Computed values

Crystal, Symmetry, Method, Result
NaV2SbO8, "C2/m, #12", r2SCAN, calculated smallest valence-to-conduction band separation at the same k-point 3.34 eV; bandgap calculated with spin–orbit coupling (SOC) 3.06 eV
Sr(BF4)2, "C2/m, #12", HSE06, calculated smallest valence-to-conduction band separation at the same k-point 10.88 eV; bandgap calculated with spin–orbit coupling (SOC) 10.81 eV
KIn(TeO3)2, "Pnma, #62", vdW-DF3-opt2, calculated smallest valence-to-conduction band separation at the same k-point 2.74 eV
LiSi2As3, "Cc, #9", HSE06, calculated smallest valence-to-conduction band separation at the same k-point 1.45 eV; bandgap calculated with spin–orbit coupling (SOC) 1.19 eV